## Ga1 Re1 Si1 [P4/mmm, no. 123]
r2SCAN results
ρ_calc: 11.55 g/cm^3
signed distance to the hull of all other phases (positive above): 108 meV per atom
cohesion energy: 5.24 eV atom⁻¹
Fermi-level density of states: 0.10 per eV per atom